CdSnAsP in I212121 by r2SCAN with spin-orbit coupling → split-off energy of the valence edge in r2SCAN 0.202 eV, spin splitting at the valence edge in r2SCAN 0.000 meV, linear coefficient of the valence edge's spin splitting in r2SCAN 0.18 eV Å, share of Rashba's pattern in the valence edge's spins in r2SCAN 0.00 %, share of the valence edge's spins on one axis in r2SCAN 93 %